- IrZn5 [Cmmm]: DFT-r2SCAN (remark: metallic, and in good metals electrons carry most of the heat) ratio of bulk to shear moduli (K/G) 2.83, longitudinal sound velocity v_L 4.32 km/s, transverse speed of sound 2.12 km/s, average sound velocity 2.38 km/s, T_D 295 K, κ_min 0.83 W/(m·K)